Simulation summary

| compound | symmetry | system | functional | remark | result | experiment |
|---|---|---|---|---|---|---|
| CsF$_6$OsRb | No. 149 | - | r2SCAN | - | convex hull distance ΔE$_{hull}$ 67 meV per atom; cohesive energy per atom 4.11 eV/atom; density ρ 4.14 g/cc; spin-orbit-corrected formation energy per atom -2.478 eV/atom | - |
| YRuIrGa2 | I-4m2 | - | BLYP | - | formation energy per atom -0.6 eV/atom | - |
| O$_2$V(B) | No. 12 | (6 0 $\bar{1}$) face | r2SCAN | - | work function 5.0 eV | VO2 (P21/c): work function 4.81 eV |
| wurtzite-stannite Cu$_2$MgSe$_4$Si | - | - | r2SCAN | - | stiffness matrix element C$_{11}$ 102 GPa; stiffness matrix element C$_{12}$ 51.5 GPa; stiffness matrix element C$_{13}$ 42.7 GPa; stiffness matrix element C$_{22}$ 97.5 GPa; stiffness matrix element C$_{23}$ 41.0 GPa; stiffness matrix element C$_{33}$ 120 GPa | - |
| hexagonal Co(10$\bar{1}$0)/MnSb(10$\bar{1}$1) interface | - | - | r2SCAN+rVV10 | - | ideal work of separation 3.25 J/m^2; minimum distance across the interface d$_{min}$ 2.39 Å; work function of Co minus that of MnSb 1.34 eV | - |
| RbCa(CO3)F | P-62m | - | r2SCAN | - | electron effective mass for density of states calculations 0.60 m₀; electron effective density of states (Nc) at 300 K 1.2e+19 cm^-3; gap to the next-higher conduction band 0.83 eV; valence-band hole effective mass 6.5 m₀; hole DOS effective mass 7.3 m₀; effective density of states in the valence band at 300 K 5e+20 cm^-3 | - |
| chalcopyrite As$_2$BeSi | - | vacancy on the As sublattice | r2SCAN with HSE06 band edges | - | number of unpaired electrons (q = +1) 0.00; number of unpaired electrons (q = 0) 1; number of unpaired electrons (q = -1) 0.00 | - |
| BiCs$_3$SbY | No. 49 | - | r2SCAN | - | lattice thermal conductivity along the a axis at 300 K from the Boltzmann transport equation with r2SCAN 0.32 W/(m K); lattice contribution to the thermal conductivity along b at 300 K (Boltzmann transport, r2SCAN meta-GGA) 0.27 W/(m K); c-axis phonon thermal conductivity κ$_{ph}$ at T = 300 K (Boltzmann transport equation, r²SCAN meta-GGA) 0.62 W/(m K); mean free path above which phonons carry half of the heat at 300 K (Boltzmann transport, r²SCAN) 9.5 nm; r2SCAN-BTE orientationally averaged lattice thermal conductivity at 300 K in the isotopically pure limit 0.40 W/(m K); proportion of heat-carrying phonon scattering due to four-phonon interactions in an r2SCAN BTE calculation at 300 K 12.5 % | - |
| Cd7HgSe8 | P3m1 | - | PET-MAD-S 1.6 (machine-learned potential) | without LO-TO splitting | highest-frequency Γ mode without LO–TO splitting 196 cm-1 | - |
| Sc$_3$Tl | No. 221 | - | PBEsol | - | bulk modulus B 66 GPa | - |
| As$_2$PtSi$_3$ | No. 1 | - | r2SCAN | - | maximum phonon wavenumber 465 cm-1; frequency of the highest longitudinal optical (LO) mode at the Γ point 465 cm-1; mean phonon frequency 257 cm-1; Debye temperature from the mean phonon frequency 492 K; width of the widest forbidden frequency range between phonon bands 19 cm-1; vibrational energy at 0 K 47.7 meV per atom | - |
| Cs$_4$F$_{12}$Mn$_2$Pd | No. 141 | - | r2SCAN+U | - | effective mass of electrons in the (001) plane 1.3 m₀ | - |
| CaO$_6$SnTi$_2$ | No. 38 | - | r2SCAN | - | density ρ 4.54 g/cc; E$_{hull}$ (compound itself excluded from the hull) 37 meV per atom; cohesive energy per atom 6.13 eV/atom | - |
| Ta$_5$V | No. 123 | ε_[110] = -3%, uniaxial | PBEsol | - | lowest zone-center optical phonon frequency (negative if imaginary) 54.21 cm-1 | - |
| Cs$_2$F$_8$Ru | No. 12 | - | r2SCAN shifted to the HSE06 gap | - | b-axis refractive index at 589 nm 1.53; index of refraction at 589 nm along a principal axis tilted 30° from a 1.54; refractive index (589 nm, 45° from c) 1.67 | - |
| Sc5GeS4 | I4/m | - | r2SCAN | - | resistivity ρ at 300 K 25 μΩ cm | - |
| LiRbS$_4$Tb$_2$ | No. 63 | - | r2SCAN | - | energy offset between the first and second valence bands 0.00 eV | - |
| O$_8$Pt$_3$Te | No. 186 | - | r2SCAN | - | convex hull distance ΔE$_{hull}$ 129 meV per atom; cohesive energy per atom 4.11 eV/atom; density ρ 9.12 g/cc; spin-orbit-corrected formation energy per atom -0.621 eV/atom | - |
| InSe$_2$Zr | No. 164 | - | r2SCAN+rVV10 | - | plasma energy 3.87 eV; r.m.s. Fermi speed 6.18 ×10⁵ m/s; figure of merit ρ$_{0λ}$ 21.2 ×10⁻¹⁶ Ω m²; min. plasma freq. 2.82 eV; largest principal plasma frequency 4.30 eV; ρλ along the most favorable axis 17.3 ×10⁻¹⁶ Ω m² | - |
| Bi$_2$Po$_3$ | No. 166 | - | HSE06 | - | computed bandgap energy 0.0 eV | - |
| C20H13ClN2O3S | P-1 | - | r2SCAN+rVV10 | - | computed bandgap energy 2.2 eV | - |
| H$_4$MnV | No. 123 | - | r2SCAN | - | density ρ 4.52 g/cc; E$_{hull}$ (compound itself excluded from the hull) -7 meV per atom; cohesive energy per atom 3.04 eV/atom; density of states at the Fermi level 0.19 per eV per atom | - |
| CaCu$_4$P$_2$ | No. 166 | (0001)-plane biaxial strain: -0.5% | PET-OMAD-S (machine-learned potential) | - | V/N 14 Å3/atom | - |
| BaHfSi3O9 | P-6c2 | - | r2SCAN | - | Ba RMS displacement per axis at 0 K 0.042 Å; Hf RMS displacement per axis at 0 K 0.029 Å; Si RMS displacement per axis at 0 K 0.041 Å; O RMS displacement per axis at 0 K 0.058 Å | - |